Simulation summary

Compound  Space group  System  Theory  Remark  Result
RuIn₃Rb₃O₈  R3̄m, #166  -  DFT-r2SCAN  -  Ru–O nearest-neighbor distance 2.05 Å; In–O nearest-neighbor distance 2.19 Å; Rb–O nearest-neighbor distance 2.84 Å
OsY₄Te  Pnma, #62  -  r2SCAN+rVV10  -  enthalpy of formation -0.7 eV/atom
C3H6Cl9N7OP6  P-1  -  r2SCAN+rVV10  -  C–H nearest-neighbor distance 1.09 Å; C–O nearest-neighbor distance 1.46 Å; C–N nearest-neighbor distance 1.50 Å; P–N nearest-neighbor distance 1.57 Å; P–O nearest-neighbor distance 1.57 Å; P–Cl nearest-neighbor distance 1.98 Å
Y3Au4Ge2Si2  Immm  -  DFT-r2SCAN  -  volume 19 Å^3/atom
LaSc2Cu2Ga2  R-3m  -  DFT-r2SCAN  -  N(EF) 0.34 per eV per atom
body-centered tetragonal In(001) on top of tetragonal ZnGa₂S₄(100)  -  -  r2SCAN+rVV10  this method failed a lab check: work of separation  ideal work of separation (W_sep) 0.682 J/m²
MoInO₃ (112̄3)  R3c, #161  -  r2SCAN+U  may be polar  E_surf 1.6 J/m²
SnGeSe₂  Pmc2₁, #26  600 K  r2SCAN+rVV10  -  frequency ω at which the normalized cumulative κL reaches 50% 39 cm⁻¹; frequency ω at which the normalized cumulative κL reaches 90% 97 cm⁻¹